First-principles data

With DFT (r2SCAN), we obtain for Ag4 La3 Ni2 (C2/m) a 4d orbital population per Ag atom (occupied states) of 9.8 and an Ag 4d-band center vs. EF (occupied states) of -5.18 eV. Calculations on Dy4 O7 S3 Si2 (I4_1/amd) with DFT (r2SCAN) yield a 3p orbital population per S atom (occupied states) of 4.8 and a S 3p-band center vs. VBM (occupied states) of -1.68 eV. With DFT (r2SCAN), we obtain for Al3 Cr1 V4 (Pmmm) a 3d orbital population per V atom (occupied states) of 4.0, a V 3d-band center vs. EF (occupied states) of -1.40 eV, a 3d orbital population per Cr atom (occupied states) of 5.1, a Cr 3d-band center vs. EF (occupied states) of -1.63 eV, a 3p orbital population per Al atom (occupied states) of 2.5 and an Al 3p-band center vs. EF (occupied states) of -3.18 eV. With DFT (r2SCAN), we obtain for Pd5Se (C2/m) a 4d orbital population per Pd atom (occupied states) of 9.3, a Pd 4d-band center vs. EF (occupied states) of -2.53 eV, a 4p orbital population per Se atom (occupied states) of 4.0 and a Se 4p-band center vs. EF (occupied states) of -5.75 eV. Calculations on In3 Mg3 Ni2 Pd1 (P-62m) with DFT (r2SCAN) yield a 5p orbital population per In atom (occupied states) of 2.8 and an In 5p-band center vs. EF (occupied states) of -3.19 eV. Calculations on Cs1 Cu1 F1 I1 (P3m1) with r2SCAN+rVV10 yield a 2p orbital population per F atom (occupied states) of 5.8 and a F 2p-band center vs. VBM (occupied states) of -4.26 eV. Calculations on Sr2Ni4ZnSb3 (P-4m2) with DFT (r2SCAN) yield a 5p orbital population per Sb atom (occupied states) of 4.1 and a Sb 5p-band center vs. EF (occupied states) of -3.46 eV. Calculations on Rh2FeGa (Fm-3m) with DFT (r2SCAN) yield a 4d orbital population per Rh atom (occupied states) of 8.4, a Rh 4d-band center vs. EF (occupied states) of -3.40 eV, a 3d orbital population per Fe atom (occupied states) of 6.4, a Fe 3d-band center vs. EF (occupied states) of -4.35 eV, a 4s orbital population per Ga atom (occupied states) of 1.2 and a Ga 4s-band center vs. EF (occupied states) of -8.03 eV. Calculations on Au3 Y1 (Fm-3m) with DFT (r2SCAN) yield a 4d orbital population per Y atom (occupied states) of 2.2, an Y 4d-band center vs. EF (occupied states) of -3.28 eV, a 5d orbital population per Au atom (occupied states) of 9.7 and an Au 5d-band center vs. EF (occupied states) of -4.59 eV. With DFT (r2SCAN), we obtain for NbWMo (Fmm2) a 4d orbital population per Nb atom (occupied states) of 4.2, a Nb 4d-band center vs. EF (occupied states) of -2.10 eV, a 5d orbital population per W atom (occupied states) of 4.9, a W 5d-band center vs. EF (occupied states) of -2.62 eV, a 4d orbital population per Mo atom (occupied states) of 5.2 and a Mo 4d-band center vs. EF (occupied states) of -2.51 eV. With DFT (r2SCAN), we obtain for ScVCo2Sb2 (Pmn21) a 5s orbital population per Sb atom (occupied states) of 1.5, a Sb 5s-band center vs. VBM (occupied states) of -10.01 eV, a 5p orbital population per Sb atom (occupied states) of 3.8 and a Sb 5p-band center vs. VBM (occupied states) of -3.49 eV. With DFT (r2SCAN), we obtain for Ga1 La4 Ru1 (C2/c) a 5d orbital population per La atom (occupied states) of 2.2, a La 5d-band center vs. EF (occupied states) of -1.48 eV, a 4f orbital population per La atom (occupied states) of 0.2, a La 4f-band center vs. EF (occupied states) of -1.29 eV, a 4d orbital population per Ru atom (occupied states) of 7.3 and a Ru 4d-band center vs. EF (occupied states) of -2.13 eV. With DFT (r2SCAN), we obtain for BaMgPdSn2 (I-4m2) a 5p orbital population per Sn atom (occupied states) of 3.5 and a Sn 5p-band center vs. EF (occupied states) of -2.06 eV. With DFT (r2SCAN), we obtain for Co2 S2 Sc7 (Imm2) a 3d orbital population per Sc atom (occupied states) of 1.9, a Sc 3d-band center vs. EF (occupied states) of -1.64 eV, a 3d orbital population per Co atom (occupied states) of 8.0, a Co 3d-band center vs. EF (occupied states) of -1.67 eV, a 3p orbital population per S atom (occupied states) of 4.8 and a S 3p-band center vs. EF (occupied states) of -5.09 eV. Calculations on Ga5 Ni2 Sc4 (P2/m) with DFT (r2SCAN) yield a 3d orbital population per Sc atom (occupied states) of 1.9, a Sc 3d-band center vs. EF (occupied states) of -2.02 eV, a 3d orbital population per Ni atom (occupied states) of 8.8, a Ni 3d-band center vs. EF (occupied states) of -2.17 eV, a 4s orbital population per Ga atom (occupied states) of 1.2 and a Ga 4s-band center vs. EF (occupied states) of -6.45 eV. Calculations on Nb1 Ni1 V1 (Amm2) with DFT (r2SCAN) yield a 4d orbital population per Nb atom (occupied states) of 4.3, a Nb 4d-band center vs. EF (occupied states) of -2.07 eV, a 3d orbital population per V atom (occupied states) of 4.0, a V 3d-band center vs. EF (occupied states) of -1.78 eV, a 3d orbital population per Ni atom (occupied states) of 8.7 and a Ni 3d-band center vs. EF (occupied states) of -2.52 eV. With DFT (r2SCAN), we obtain for Yb2ScNbO6 (Fm-3m) a 4d orbital population per Nb atom (occupied states) of 2.6, a Nb 4d-band center vs. VBM (occupied states) of -7.02 eV, a 2p orbital population per O atom (occupied states) of 4.9 and an O 2p-band center vs. VBM (occupied states) of -5.37 eV. With DFT (r2SCAN), we obtain for Nb1 Pt1 Zn1 (P6_3/mmc) a 4d orbital population per Nb atom (occupied states) of 4.5, a Nb 4d-band center vs. EF (occupied states) of -2.74 eV, a 5d orbital population per Pt atom (occupied states) of 9.1, a Pt 5d-band center vs. EF (occupied states) of -4.06 eV, a 3d orbital population per Zn atom (occupied states) of 9.9 and a Zn 3d-band center vs. EF (occupied states) of -7.76 eV. With DFT (r2SCAN), we obtain for Ca2 Cu1 Rh3 Sn4 (P-4m2) a 4d orbital population per Rh atom (occupied states) of 8.6, a Rh 4d-band center vs. EF (occupied states) of -2.38 eV, a 3d orbital population per Cu atom (occupied states) of 9.8, a Cu 3d-band center vs. EF (occupied states) of -3.29 eV, a 5s orbital population per Sn atom (occupied states) of 1.5 and a Sn 5s-band center vs. EF (occupied states) of -7.86 eV. Calculations on Ir2 Rh1 W1 (Ama2) with DFT (r2SCAN) yield a 5d orbital population per W atom (occupied states) of 4.8, a W 5d-band center vs. EF (occupied states) of -3.92 eV, a 4d orbital population per Rh atom (occupied states) of 8.2, a Rh 4d-band center vs. EF (occupied states) of -3.64 eV, a 5d orbital population per Ir atom (occupied states) of 7.8 and an Ir 5d-band center vs. EF (occupied states) of -4.12 eV. With r2SCAN+rVV10, we obtain for C7H8BrCuNO (P-1) a 2p orbital population per C atom (occupied states) of 2.8, a C 2p-band center vs. VBM (occupied states) of -5.57 eV, a 2p orbital population per O atom (occupied states) of 4.9, an O 2p-band center vs. VBM (occupied states) of -3.77 eV, a 4p orbital population per Br atom (occupied states) of 5.6 and a Br 4p-band center vs. VBM (occupied states) of -1.51 eV. With r2SCAN+rVV10, we obtain for Bi1 La3 O1 (Pm-3m) a 6p orbital population per Bi atom (occupied states) of 3.5, a Bi 6p-band center vs. EF (occupied states) of -3.00 eV, a 2p orbital population per O atom (occupied states) of 4.6 and an O 2p-band center vs. EF (occupied states) of -5.50 eV. With r2SCAN+rVV10, we obtain for Ba5 Bi2 P1 (C2/c) a 3p orbital population per P atom (occupied states) of 5.0 and a P 3p-band center vs. EF (occupied states) of -1.63 eV. With DFT (r2SCAN), we obtain for HfTa3Ga2 (Fmm2) a 4p orbital population per Ga atom (occupied states) of 2.5 and a Ga 4p-band center vs. EF (occupied states) of -3.29 eV.